r2SCAN gives Cm₄Zr₃TiO₁₄ (R-3m) an energy above the hull (EAH) of 11 meV/atom, an E_coh per atom of 7.10 eV atom⁻¹, a volumetric mass density of 8.60 g/cm³, a net magnetic moment of 0.00 μB per formula unit and a formation energy per atom including spin-orbit coupling of -3.598 eV atom⁻¹.
r2SCAN gives YRuF6 (C2/m) an energy above the hull (EAH) of 84 meV/atom, an E_coh per atom of 5.05 eV atom⁻¹ and a volumetric mass density of 3.78 g/cm³.
r2SCAN+U gives Rb2PuO2F4 (C2/m) an energy above the hull (EAH) of 0.0 meV/atom and a volumetric mass density of 5.42 g/cm³.
r2SCAN+rVV10 predicts that cesium osmium bromide (Cs₂OsBr₆) (Fm-3m) has an energy above the hull (EAH) of 0.0 meV/atom, an E_coh per atom of 3.26 eV atom⁻¹ and a volumetric mass density of 5.25 g/cm³.
r2SCAN+rVV10 gives C₁₇H₁₄ClNO₅ (P-1) an energy above the hull (EAH) of 272 meV/atom, an E_coh per atom of 5.11 eV atom⁻¹ and a volumetric mass density of 1.50 g/cm³.
r2SCAN predicts that rubidium protactinium oxide (Rb₄PaO₅) (I4) has an energy above the hull (EAH) of 84 meV/atom, an E_coh per atom of 4.60 eV atom⁻¹, a volumetric mass density of 5.09 g/cm³ and a formation energy per atom including spin-orbit coupling of -2.282 eV atom⁻¹.
r2SCAN predicts that La6Ga11NbO28 (C2) has an energy above the hull (EAH) of 6 meV/atom, an E_coh per atom of 5.79 eV atom⁻¹ and a volumetric mass density of 5.89 g/cm³. In the lab, La3Nb0.5Ga5.5O14 (alloy, langasite type, P321) shows a density of 5.95 g/cm³ (single crystal, 298 K).
r2SCAN+U predicts that PuCs₂B₂O₇ (C2/c) has an energy above the hull (EAH) of 0.0 meV/atom and a volumetric mass density of 5.13 g/cm³.
r2SCAN gives Am2AlH7 (C2/c) an energy above the hull (EAH) of 0.0 meV/atom, an E_coh per atom of 2.88 eV atom⁻¹, a volumetric mass density of 8.07 g/cm³ and a formation energy per atom including spin-orbit coupling of -0.414 eV atom⁻¹.
r2SCAN gives Fr2PuO4 (I4/mmm) an energy above the hull (EAH) of 0.0 meV/atom, a volumetric mass density of 8.32 g/cm³ and a formation energy per atom including spin-orbit coupling of -2.455 eV atom⁻¹.
r2SCAN+rVV10 predicts that RbTlHgBr4 (P21/m) has an energy above the hull (EAH) of 33 meV/atom, an E_coh per atom of 2.48 eV atom⁻¹, a volumetric mass density of 5.53 g/cm³ and a formation energy per atom including spin-orbit coupling of -1.044 eV atom⁻¹.
r2SCAN gives HfTiNi2Sn2 (Pm) an energy above the hull (EAH) of 9 meV/atom, an E_coh per atom of 5.10 eV atom⁻¹, a volumetric mass density of 8.96 g/cm³ and a formation energy per atom including spin-orbit coupling of -0.622 eV atom⁻¹.